At the PBEsol+DMFT level, Ni2PtAg3Bi6 in R-3 (-1% biaxial strain in the (0001) plane) shows a Sommerfeld coefficient γ of 12.07 mJ/(mol K²).
According to DFT (r2SCAN), a-ZrAlSi (atomic ratio Zr:Al:Si = 50:19:31) (remark: a learned potential made the glass) has a density of states at the Fermi level of 0.53 per eV per atom and a γ_band of 1.6 ×10⁻⁴ k_B/K per atom.
According to DFT (r2SCAN), Sc6MgCu5 in Cmmm has a hull distance of 37 meV atom⁻¹, a cohesive energy (E_coh) of 3.98 eV/atom, a density of states at the Fermi level of 0.67 per eV per atom, a bare electronic specific heat coefficient γ of 19.0 mJ/(mol K²) and a mass per unit volume of 4.75 g cm⁻³.
According to PBEsol+DMFT, Hf2NbZn in P4/mmm has a Sommerfeld coefficient γ of 10.556 mJ/(mol K²).
At the DFT (r2SCAN) level, BaPtZnGa in R3m shows a hull distance of 58 meV atom⁻¹, a cohesive energy (E_coh) of 3.68 eV/atom, a density of states at the Fermi level of 0.40 per eV per atom, a bare electronic specific heat coefficient γ of 3.80 mJ/(mol K²), a mass per unit volume of 7.93 g cm⁻³ and a formation energy with SOC of -0.661 eV/atom.
At the DFT (r2SCAN) level, FePd4Zn in P4/mmm shows a hull distance of 11 meV atom⁻¹, a cohesive energy (E_coh) of 4.07 eV/atom, a density of states at the Fermi level of 0.39 per eV per atom, a bare electronic specific heat coefficient γ of 5.52 mJ/(mol K²) and a mass per unit volume of 10.59 g cm⁻³.
According to PBEsol+DMFT, RhPtPd4 in C2/m has a Sommerfeld coefficient γ of 39.366 mJ/(mol K²).
At the DFT (r2SCAN) level, Ti3B4 in Immm shows a S_vib(50 K) of 0.7 J/(mol K), a S_vib(100 K) of 8.4 J/(mol K), a S_vib(200 K) of 42.0 J/(mol K), a S_vib(298 K) of 80.5 J/(mol K), a S_vib(600 K) of 175.7 J/(mol K) and a S_vib(1000 K) of 258.3 J/(mol K).
According to DFT (r2SCAN), Cr3Zn2N in P4_132 has a hull distance of 75 meV atom⁻¹, a cohesive energy (E_coh) of 3.30 eV/atom, a density of states at the Fermi level of 0.28 per eV per atom, a bare electronic specific heat coefficient γ of 4.02 mJ/(mol K²) and a mass per unit volume of 6.92 g cm⁻³.
According to PET-OMAD-S (machine-learned potential), SrCa2Sb2 in P-3m1 has a lowest ω_opt(Γ) (< 0 if imaginary) of 74.33 cm-1, a direction-averaged CLTE at 300 K of 16.41 ppm/°C, a Grüneisen parameter at 300 K of 1.238, a heat capacity C_p at 300 K of 123.05 J/(mol K) and an entropy at 298.15 K of 209.85 J/(mol K).
At the DFT (r2SCAN) level, La3Rh4Bi2Sb2 in P-3m1 shows a hull distance of 107 meV atom⁻¹, a cohesive energy (E_coh) of 4.75 eV/atom, a density of states at the Fermi level of 0.49 per eV per atom, a bare electronic specific heat coefficient γ of 12.6 mJ/(mol K²), a mass per unit volume of 9.29 g cm⁻³ and a formation energy with SOC of -0.806 eV/atom.
At the PBEsol+DMFT level, SnV2S5Te in P3m1 ((0001) biaxial strain, ε = +1.5%) shows a Sommerfeld coefficient γ of 48.249 mJ/(mol K²).
At the DFT (r2SCAN) level, Nb5Mo4Pt in P4/mmm shows a hull distance of 47 meV atom⁻¹, a cohesive energy (E_coh) of 6.24 eV/atom, a density of states at the Fermi level of 0.75 per eV per atom, a bare electronic specific heat coefficient γ of 17.6 mJ/(mol K²), a mass per unit volume of 10.35 g cm⁻³ and a formation energy with SOC of -0.207 eV/atom.
According to PET-OMAD-S (machine-learned potential), alpha-CuInSe2 has a direction-averaged CLTE at 300 K of 6.850 ppm/°C, a Grüneisen parameter at 300 K of 0.748, a heat capacity C_p at 300 K of 96.12 J/(mol K) and an entropy at 298.15 K of 162.16 J/(mol K). Experimentally, it has a linear thermal expansion coefficient of 6.6 10⁻⁶/K (chalcopyrite, 300 K) and a standard entropy of 163 J/(mol K) (298 K, EMF).
According to a learned potential, harmonic, at constant volume, without any electrons' part, on a structure that the potential relaxed and DFT didn't, Al2TiO5 in P-1 has a harmonic heat capacity at 298 K by a learned potential of 132.0 J/(mol K). Measurements on Al2TiO5 (Cmcm) find a heat capacity of 136.4 J/(mol K) (298 K).
At the PBEsol+DMFT level, V3Cr4W in Im-3m shows a Sommerfeld coefficient γ of 14.120 mJ/(mol K²).
According to DFT (r2SCAN), MoNi2Zn in P4/mmm has a hull distance of 22 meV atom⁻¹, a cohesive energy (E_coh) of 4.23 eV/atom, a density of states at the Fermi level of 0.70 per eV per atom, a bare electronic specific heat coefficient γ of 6.56 mJ/(mol K²) and a mass per unit volume of 9.47 g cm⁻³.
According to r2SCAN+rVV10, Ba2AlSnS5 in Cmc2_1 has a hull distance of 75 meV atom⁻¹, a cohesive energy (E_coh) of 4.61 eV/atom, a density of states at the Fermi level of 0.14 per eV per atom, a bare electronic specific heat coefficient γ of 2.97 mJ/(mol K²), a mass per unit volume of 4.16 g cm⁻³ and a formation energy with SOC of -1.605 eV/atom.
According to self-consistent phonons (a learned potential corrected by r2SCAN+rVV10, on DFT's structure as the potential relaxed it when warm), Zn4BeS5 in I-4m2 (temperature: 300) has a SCPH phonon free energy at 300 K using a machine-learned potential corrected to r2SCAN of 6.3 meV atom⁻¹, a SCPH vibrational entropy S_vib at 300 K (r2SCAN-corrected potential) of 264 J/(mol K), an onset temperature of phonon stability (SCPH, ML potential corrected to r²SCAN) of 0.0 K and an anharmonicity score at 300 K for classical nuclei from SCPH with an r²SCAN-corrected ML potential of 0.22.
At the DFT (r2SCAN) level, Na4MnPu3S8 in R-3m shows a hull distance of 6 meV atom⁻¹, a cohesive energy (E_coh) of 4.29 eV/atom, a density of states at the Fermi level of 0.50 per eV per atom, a bare electronic specific heat coefficient γ of 18.7 mJ/(mol K²), a mass per unit volume of 5.21 g cm⁻³ and a formation energy with SOC of -1.737 eV/atom.
At the DFT (r2SCAN) level, NbRuP in Pnma shows a hull distance of 0.0 meV atom⁻¹, a cohesive energy (E_coh) of 6.30 eV/atom, a density of states at the Fermi level of 0.22 per eV per atom, a bare electronic specific heat coefficient γ of 1.59 mJ/(mol K²) and a mass per unit volume of 8.84 g cm⁻³.
At the PET-OMAD-S (machine-learned potential) level, Hf4GeC3 in Pm-3m shows a direction-averaged CLTE at 300 K of 4.257 ppm/°C, a Grüneisen parameter at 300 K of 1.179, a heat capacity C_p at 300 K of 169.20 J/(mol K) and an entropy at 298.15 K of 213.44 J/(mol K).
According to DFT (r2SCAN), Pd2RhSb in P4/mmm has a hull distance of 75 meV atom⁻¹, a cohesive energy (E_coh) of 4.36 eV/atom, a density of states at the Fermi level of 0.31 per eV per atom, a bare electronic specific heat coefficient γ of 2.96 mJ/(mol K²), a mass per unit volume of 11.49 g cm⁻³ and a formation energy with SOC of -0.306 eV/atom.
According to DFT (r2SCAN), AgMgCr4Se8 in F-43m has an isochoric heat capacity C_V at T = 50 K of 98 J/(mol K), an isochoric heat capacity C_V at T = 100 K of 217 J/(mol K), an isochoric heat capacity C_V at T = 200 K of 304 J/(mol K), an isochoric heat capacity C_V at T = 298 K of 328 J/(mol K), an isochoric heat capacity C_V at T = 600 K of 343 J/(mol K) and an isochoric heat capacity C_V at T = 1000 K of 347 J/(mol K).
According to r2SCAN, harmonic, at constant volume, Li18ZnNi3Mn4(CO3)8F18 in P-1 has a r2SCAN harmonic phonon heat capacity at 298 K of 1322 J/(mol K).
At the r2SCAN, harmonic, at constant volume level, BiMg2O4 in Fd-3m shows a r2SCAN harmonic phonon heat capacity at 298 K of 139.3 J/(mol K).
According to DFT (r2SCAN), Pt2In3 in P-3m1 has a hull distance of 14 meV atom⁻¹, a cohesive energy (E_coh) of 4.31 eV/atom, a density of states at the Fermi level of 0.20 per eV per atom, a bare electronic specific heat coefficient γ of 2.40 mJ/(mol K²), a mass per unit volume of 12.13 g cm⁻³ and a formation energy with SOC of -0.572 eV/atom.
At the r2SCAN+rVV10 level, TlAg2PtBr8 in P-1 shows a hull distance of 74 meV atom⁻¹, a cohesive energy (E_coh) of 2.64 eV/atom, a density of states at the Fermi level of 0.24 per eV per atom, a bare electronic specific heat coefficient γ of 6.8 mJ/(mol K²), a mass per unit volume of 6.13 g cm⁻³ and a formation energy with SOC of -0.408 eV/atom.
At the PBEsol+DMFT level, VRuCoIn in P4mm shows a Sommerfeld coefficient γ of 21.984 mJ/(mol K²).
According to r2SCAN+rVV10, Ba2CaTe3 in P-3m1 has an isochoric heat capacity C_V at T = 50 K of 85.2 J/(mol K), an isochoric heat capacity C_V at T = 100 K of 126.6 J/(mol K), an isochoric heat capacity C_V at T = 200 K of 143.4 J/(mol K), an isochoric heat capacity C_V at T = 298 K of 147.0 J/(mol K), an isochoric heat capacity C_V at T = 600 K of 148.8 J/(mol K) and an isochoric heat capacity C_V at T = 1000 K of 149.4 J/(mol K).
According to DFT (r2SCAN), La2MgGe in P4/mmm has a hull distance of 118 meV atom⁻¹, a cohesive energy (E_coh) of 3.87 eV/atom, a density of states at the Fermi level of 0.50 per eV per atom, a bare electronic specific heat coefficient γ of 4.76 mJ/(mol K²) and a mass per unit volume of 5.44 g cm⁻³.
At the r2SCAN+U level, CoPdPt2O6 in Cmmm shows an isochoric heat capacity C_V at T = 50 K of 25 J/(mol K), an isochoric heat capacity C_V at T = 100 K of 70 J/(mol K), an isochoric heat capacity C_V at T = 200 K of 138 J/(mol K), an isochoric heat capacity C_V at T = 298 K of 180 J/(mol K), an isochoric heat capacity C_V at T = 600 K of 227 J/(mol K) and an isochoric heat capacity C_V at T = 1000 K of 241 J/(mol K).